{"compound": "bismuth rhodium titanium oxide BiRhTiO6", "space_group": "P312", "method": "DFT (r2SCAN)", "volume [Å³/atom]": 11.8}
{"compound": "Na2Hg2IrO6", "space_group": "C2/m", "method": "DFT (r2SCAN)", "distance to the next valence band of its spin [eV]": 0.00}
{"compound": "rubidium lithium thorium telluride Rb2Li2ThTe4", "space_group": "C2/m", "method": "r2SCAN+rVV10", "bulk over shear modulus": 1.74, "longitudinal sound speed [km/s]": 2.97, "transverse sound speed [km/s]": 1.69, "mean sound speed [km/s]": 1.88, "Debye temperature [K]": 173, "minimum lattice thermal conductivity [W/(m K)]": 0.34}
{"compound": "manganese titanium vanadium oxide MnTiV4O12", "space_group": "C2", "method": "r2SCAN+U shifted to the HSE06 gap", "refractive index at 589 nm (at 32° from c)": 2.25, "refractive index at 589 nm (at 14° from a)": 2.33, "refractive index at 589 nm (along b)": 2.34}
{"compound": "lanthanum iridium silicide LaIrSi2", "space_group": "Cmcm", "system": "Mössbauer signal from 193Ir nuclei", "method": "DFT (r2SCAN)", "isomer shift against Ir metal (Ir) [mm/s]": 0.95}
{"compound": "Au7P10I", "space_group": "P-31m", "system": "hole-type charge carriers", "method": "r2SCAN + SOC", "remark": "The undoped crystal's own electrons and holes change the coefficient by 10 μV/K or more up to 10¹⁸ per cm³ at 600 K and up to 10¹⁹ at 900 K, and the second set's often at heavier doping and lower temperature too. Those values, of which some even have their sign reversed, hang on the gap, and on giving electrons and holes the same relaxation time. r2SCAN usually makes a gap too narrow. HSE06 gives these bands a gap of 0.83 eV", "Seebeck coefficient at 600 K (doping 1e+18 per cm³) [μV/K]": 410, "Seebeck coefficient at 600 K (doping 1e+19 per cm³) [μV/K]": 476, "Seebeck coefficient at 600 K (doping 1e+20 per cm³) [μV/K]": 282, "Seebeck coefficient at 600 K (doping 1e+21 per cm³) [μV/K]": 86}
{"compound": "NbRu2Al", "space_group": "Fm-3m", "system": "-1.6% uniaxial strain along [001]", "method": "DFT-PBEsol", "lowest optical phonon at the zone centre (negative if imaginary) [cm⁻¹]": 204.8}
{"compound": "scandium magnesium carbide Sc2MgC", "space_group": "R-3m", "method": "DFT (r2SCAN)", "shear modulus [GPa]": 44.0, "Young's modulus [GPa]": 108, "Poisson ratio": 0.23, "density [g/cm³]": 2.72, "hydrostatic bulk modulus [GPa]": 66.4, "universal anisotropy index": 1.5}